With r²SCAN, we obtain for LuPb2 (I4/mmm, tetragonal) a magnetic moment of 0.00 μB per formula unit.